At the AMSET without the carriers' screening of phonons (r2SCAN's bands fitted to HSE06's, with spin-orbit coupling) level, CdBeSe2 in I-42d shows a μ_n at 900 K from AMSET of 48 cm²/(V s), a maximum n-type power factor at 900 K (AMSET) of 4.2 μW/(cm K²), a S (AMSET, n_e = 10¹⁹ cm⁻³, T = 900 K) of -234 μV/K, a peak n-type ZT at 900 K with an assumed lattice thermal conductivity of 0.31, an electron drift mobility along the second-best axis at T = 900 K from AMSET of 49 cm²/(V s) and a 1/τ_POP (electrons, pure crystal, 900 K) of 158.5 per ps.
According to AMSET without the carriers' screening of phonons (r2SCAN's bands fitted to HSE06's, with spin-orbit coupling), Hg3SeF4 in Cc has a μ_n at 900 K from AMSET of 7 cm²/(V s), a maximum n-type power factor at 900 K (AMSET) of 2.4 μW/(cm K²), a S (AMSET, n_e = 10¹⁹ cm⁻³, T = 900 K) of -329 μV/K, a peak n-type ZT at 900 K with an assumed lattice thermal conductivity of 0.18, an electron drift mobility along the second-best axis at T = 900 K from AMSET of 6 cm²/(V s) and a 1/τ_POP (electrons, pure crystal, 900 K) of 575.2 per ps.